DFT results

Task: estimate the r2SCAN+D3(BJ) result for trigonal TeAsI [P3m1, #156].
Answer: lowest zone-center optical phonon frequency (negative if imaginary) 68.91 cm⁻¹

Q: What does DFT (r2SCAN) give for tetragonal Pt6AgZn [P4/mmm, #123]?
A: The number of electrons in occupied 5d states per Pt atom is 9.0, the DOS-weighted average of E − E_F over occupied Pt 5d states is -3.23 eV, the number of electrons in occupied 4d states per Ag atom is 9.8, the DOS-weighted average of E − E_F over occupied Ag 4d states is -4.56 eV, the number of electrons in occupied 3d states per Zn atom is 10 and the DOS-weighted average of E − E_F over occupied Zn 3d states is -7.25 eV.

Q: What does DFT (r2SCAN) give for CeAgSi2 [Cmcm]?
A: The electronic density of states at the Fermi level N(E_F) is 0.39 per eV per atom.

Q: What does DFT-PBEsol give for monoclinic Rb2PdCd2Cl8 [C2/m, #12]?
A: The cell volume per atom is 26.1 Å³/atom.

Task: estimate the r2SCAN+rVV10 shifted to the HSE06 gap result for KZnNpS3 [Cmcm].
Answer: theoretical onset energy in excess of the band gap E_g 0.12 eV, threshold energy for direct absorption of 10 per micrometer 2.36 eV and ideal solar cell efficiency η (thickness L = 0.5 μm, direct absorption) 25.0 %

Q: What does DFT (r2SCAN) give for Sc2RuIrGa4 [Amm2]?
A: The electronic density of states at the Fermi level N(E_F) is 0.60 per eV per atom.

Q: What does DFT (r2SCAN) give for trigonal Ca4Ta2O9 [P-3c1, #165] (remark: without LO-TO splitting)?
A: The highest optical phonon frequency at Γ is 774 cm⁻¹.

Q: What does DFT (r2SCAN) give for orthorhombic Sc3ZnC [Imma, #74]?
A: The CIELAB lightness is 74, the a* value is -4, the CIELAB b* (+ yellow, − blue) is -3 and the colour coordinate C* (CIELAB) is 6.